DFT results

With HSE06, we obtain for BaPb$_2$F$_6$ (space group I4/mmm) a magnetic moment per formula unit of 0.00 μB.
With PBEsol, we obtain for NaNbO$_3$ (space group Pc) a magnetic moment per formula unit of 0.00 μB.